First-principles data

C20H22O4 (space group C2) was studied in r2SCAN+rVV10, where its C 2p orbital occupancy per atom equals 2.8, its VBM-referenced center of mass of the occupied C 2p partial DOS equals -4.48 eV, its H 1s orbital occupancy per atom equals 0.8, its VBM-referenced center of mass of the occupied H 1s partial DOS equals -5.11 eV, its O 2p orbital occupancy per atom equals 4.5 and its VBM-referenced center of mass of the occupied O 2p partial DOS equals -3.21 eV.
Within r²SCAN, Sc$_{5}$Mo$_{2}$ intermetallic (space group I4/mmm, no. 139) is found to have a Sc 3d contribution to N(E$_{F}$) in states per eV per Sc atom of 0.56 and a Mo 4d contribution to N(E$_{F}$) in states per eV per Mo atom of 0.45.
Within r2SCAN+SOC, CB electrons in dithallium carbonate (space group C2/m, no. 12) is found to have a maximum power factor divided by relaxation time at 300 K of 7.9 ×10¹⁰ W/(m K² s), a maximum power factor divided by relaxation time at 600 K of 24 ×10¹⁰ W/(m K² s) and a maximum power factor divided by relaxation time at 900 K of 40 ×10¹⁰ W/(m K² s).
cesium potassium sulfide (CsKS$_{2}$) (space group Imm2, no. 44) was studied in SevenNet-0 (machine-learned potential), where its compression modulus equals 14 GPa.
sodium copper carbide (NaCuC$_{2}$) (space group P4/mmm, no. 123) was studied in MGGAC, where its m$_{h}$* (harmonic average over directions) equals 1.647 m0.
The (11-20) surface of Ti2RhC (space group R-3m) (4.4 Å film) was studied in HSE12, where its work function Φ equals 3.53 eV.
Ga$_{2}$BaSi$_{2}$O$_{8}$ (space group C2/c, no. 15) was studied in r²SCAN, where its energy separation ΔE to the next valence band equals 0.00 eV.
Within r²SCAN, Pt3CuAl (space group Cmcm) is found to have a real part of the dielectric constant at a wavelength of 633 nm of -8.2 and an imaginary part of the dielectric function at 633 nm of 17.
Mn5C2 (space group C2/c) was studied in r2SCAN+DMFT at 600 K with a fixed double counting, where its DMFT magnetic-ion character of the band-edge states (lesser of the two edge values, 0 if there is no gap or a broad band defines it) equals 0.00 %.
orthorhombic thallium(III) fluoride (101) deposited on triclinic HZO(001) [baddeleyite (001)] was studied in r2SCAN+rVV10 with HSE06 band edges, where its band offset VBM(TlF$_{3}$) − VBM(HfZrO$_{4}$) equals -2.36 eV and its band offset CBM(TlF$_{3}$) − CBM(HfZrO$_{4}$) equals -4.49 eV.
Sr7SiN6 (space group Pbcn) was studied in HSE06, where its theoretical minimum direct band gap equals 2.20 eV and its theoretical band gap including spin-orbit coupling equals 2.20 eV.
Within r²SCAN, BaIrCuGa intermetallic (space group R3m, no. 160) is found to have an enthalpy of formation of -0.38 eV/atom.